Simulation summary

r²SCAN+rVV10 predicts that non-crystalline Zn₀.₇₄Ge₀.₂₆Ox (remark: a learned potential made the glass) has a lattice vibrational entropy at 300 K of 2.68 k_B per atom and an energy of zero-point motion of 64.5 meV atom⁻¹.
r²SCAN gives La₁₂Fe₆Ga (#204) an energy above the convex hull of 169 meV atom⁻¹, a cohesive energy (E_coh) of 4.02 eV per atom, a DOS at the Fermi level of 0.99 per eV per atom, an unrenormalized Sommerfeld coefficient γ0 of 44.1 mJ/(mol K²) and a ρ of 6.40 g/cc.
r²SCAN+rVV10 predicts that Cs₃Na₂Sb₄ (#12) has an energy above the convex hull of 10 meV atom⁻¹, a cohesive energy (E_coh) of 2.33 eV per atom, a DOS at the Fermi level of 0.16 per eV per atom, an unrenormalized Sommerfeld coefficient γ0 of 3.33 mJ/(mol K²), a ρ of 4.15 g/cc and a formation enthalpy with spin-orbit coupling of -0.583 eV per atom.
r²SCAN+U gives Rb₄CaPu₃O₈ (#166) an energy above the convex hull of 0.0 meV atom⁻¹, a DOS at the Fermi level of 0.28 per eV per atom, an unrenormalized Sommerfeld coefficient γ0 of 10.4 mJ/(mol K²), a ρ of 7.14 g/cc and a total DOS at the Fermi energy calculated with SOC of 0.38 per eV per atom.
PBEsol+DMFT gives a (0001) slab of CoCu₄ (#166) (slab thickness = 10.3 Å) a γel of 43.340 mJ/(mol K²).
r²SCAN predicts that Hf₂ZrNi₄As₄ (#6) has an energy above the convex hull of 20 meV atom⁻¹, a cohesive energy (E_coh) of 5.22 eV per atom, a DOS at the Fermi level of 0.16 per eV per atom, an unrenormalized Sommerfeld coefficient γ0 of 4.2 mJ/(mol K²), a ρ of 9.34 g/cc and a formation enthalpy with spin-orbit coupling of -0.807 eV per atom.
r²SCAN+rVV10 gives rocksalt GdTe an energy above the convex hull of 40 meV atom⁻¹, a cohesive energy (E_coh) of 4.98 eV per atom, a DOS at the Fermi level of 0.62 per eV per atom, an unrenormalized Sommerfeld coefficient γ0 of 2.92 mJ/(mol K²), a ρ of 7.97 g/cc and a formation enthalpy with spin-orbit coupling of -1.574 eV per atom.
r²SCAN gives Mg₃HgS₄ (#31) a constant-volume heat capacity at 50 K of 47.2 J/(mol K), a constant-volume heat capacity at 100 K of 97.6 J/(mol K), a constant-volume heat capacity at 200 K of 156.8 J/(mol K), a constant-volume heat capacity at 298 K of 177.6 J/(mol K), a constant-volume heat capacity at 600 K of 193.6 J/(mol K) and a constant-volume heat capacity at 1000 K of 197.6 J/(mol K).
PET-OMAD-S (machine-learned potential) gives TiAl (#187) a lowest ω_opt(Γ) (< 0 if imaginary) of 165.2 cm^-1, a directionally averaged linear coefficient of thermal expansion (CTE) at 300 K of 11.90 10⁻⁶/K, a linear thermal expansion coefficient perpendicular to the c axis at 300 K of 46.78 10⁻⁶/K, a c-axis coefficient of thermal expansion (CTE) at 300 K of -57.87 10⁻⁶/K, a macroscopic Grüneisen parameter at 300 K of 1.298 and a Cp(300 K) of 46.60 J/(mol K). Experimentally, TiAl (L1_0, P4/mmm) has a linear thermal expansion coefficient of 11 10⁻⁶/K. Experimentally, TiAl (P4/mmm) has a linear thermal expansion coefficient of 11 10⁻⁶/K (296 to 1273 K), a linear thermal expansion coefficient of 11.43 10⁻⁶/K (293 to 1343 K) and a heat capacity of 48.6 J/(mol K).
r²SCAN gives Sc₂CuGa₂ (#12) an energy above the convex hull of 13 meV atom⁻¹, a cohesive energy (E_coh) of 4.12 eV per atom, a DOS at the Fermi level of 0.49 per eV per atom, an unrenormalized Sommerfeld coefficient γ0 of 5.75 mJ/(mol K²) and a ρ of 5.46 g/cc.
r²SCAN+U predicts that CaNiPt₃O₈ (#166) has a constant-volume heat capacity at 50 K of 34 J/(mol K), a constant-volume heat capacity at 100 K of 86 J/(mol K), a constant-volume heat capacity at 200 K of 179 J/(mol K), a constant-volume heat capacity at 298 K of 238 J/(mol K), a constant-volume heat capacity at 600 K of 298 J/(mol K) and a constant-volume heat capacity at 1000 K of 315 J/(mol K).
r²SCAN+rVV10 gives amorphous Si66B25Li9 oxide (remark: a learned potential made the glass; the cells have voids) a lattice vibrational entropy at 300 K of 1.71 k_B per atom and an energy of zero-point motion of 109 meV atom⁻¹.
PBEsol+DMFT predicts that CoTe (#87) has a γel of 6.048 mJ/(mol K²).
r²SCAN predicts that La3ScP5 (P63/mcm) has an energy above the convex hull of 167 meV atom⁻¹, a cohesive energy (E_coh) of 5.08 eV per atom, a DOS at the Fermi level of 0.27 per eV per atom, an unrenormalized Sommerfeld coefficient γ0 of 5.85 mJ/(mol K²) and a ρ of 5.12 g/cc.
r²SCAN predicts that NiCu₂P (#160) has an energy above the convex hull of 106 meV atom⁻¹, a cohesive energy (E_coh) of 4.10 eV per atom, a DOS at the Fermi level of 0.42 per eV per atom, an unrenormalized Sommerfeld coefficient γ0 of 3.96 mJ/(mol K²) and a ρ of 7.47 g/cc.
r²SCAN predicts that MnRhPd2 (P4/mmm) has an energy above the convex hull of 100 meV atom⁻¹, a cohesive energy (E_coh) of 4.46 eV per atom, a DOS at the Fermi level of 0.98 per eV per atom, an unrenormalized Sommerfeld coefficient γ0 of 9.20 mJ/(mol K²) and a ρ of 10.64 g/cc.
r²SCAN predicts that Rh₂IrZn (#123) has an energy above the convex hull of 46 meV atom⁻¹, a cohesive energy (E_coh) of 5.06 eV per atom, a DOS at the Fermi level of 0.89 per eV per atom, an unrenormalized Sommerfeld coefficient γ0 of 8.36 mJ/(mol K²), a ρ of 14.01 g/cc and a formation enthalpy with spin-orbit coupling of -0.193 eV per atom.
r²SCAN gives Ca3Au4Zn7 (C2/m) an energy above the convex hull of 4 meV atom⁻¹, a cohesive energy (E_coh) of 2.67 eV per atom, a DOS at the Fermi level of 0.38 per eV per atom, an unrenormalized Sommerfeld coefficient γ0 of 12.5 mJ/(mol K²), a ρ of 8.56 g/cc and a formation enthalpy with spin-orbit coupling of -0.522 eV per atom.
r²SCAN gives Cu3Sn with Ag on 6 of 30 Cu sites and Pb on 2 of 10 Sn sites (remark: it fails the test of stability) a volumetric change from elements to compound of -6.94 %, a heat of formation of 0.0434 eV/atom and an energy relative to competing phases of 0.064 eV/atom.
r²SCAN predicts that VPd3 (Pm-3m) has a constant-volume heat capacity at 50 K of 30.0 J/(mol K), a constant-volume heat capacity at 100 K of 68.4 J/(mol K), a constant-volume heat capacity at 200 K of 90.0 J/(mol K), a constant-volume heat capacity at 298 K of 95.2 J/(mol K), a constant-volume heat capacity at 600 K of 98.8 J/(mol K) and a constant-volume heat capacity at 1000 K of 99.2 J/(mol K).
PBEsol+DMFT gives the (100) surface of Pt3Ni (I4/mmm) (5.7 Å film) a γel of 40.36 mJ/(mol K²).
r²SCAN predicts that Pd₅Cu₄Au₄ (#87) has an energy above the convex hull of 38 meV atom⁻¹, a cohesive energy (E_coh) of 3.93 eV per atom, a DOS at the Fermi level of 0.38 per eV per atom, an unrenormalized Sommerfeld coefficient γ0 of 11.6 mJ/(mol K²), a ρ of 13.65 g/cc and a formation enthalpy with spin-orbit coupling of -0.102 eV per atom.
r²SCAN+U gives Ca2FeO4 (Pbam) an energy above the convex hull of 34 meV atom⁻¹, a DOS at the Fermi level of 0.03 per eV per atom, an unrenormalized Sommerfeld coefficient γ0 of 0.49 mJ/(mol K²) and a ρ of 3.97 g/cc.
r²SCAN+rVV10 gives double perovskite Cs₂NaYCl₆ a phonon contribution to the entropy (T = 50 K) of 90 J/(mol K), a phonon contribution to the entropy (T = 100 K) of 198 J/(mol K), a phonon contribution to the entropy (T = 200 K) of 343 J/(mol K), a phonon contribution to the entropy (T = 298 K) of 437 J/(mol K), a phonon contribution to the entropy (T = 600 K) of 607 J/(mol K) and a phonon contribution to the entropy (T = 1000 K) of 734 J/(mol K).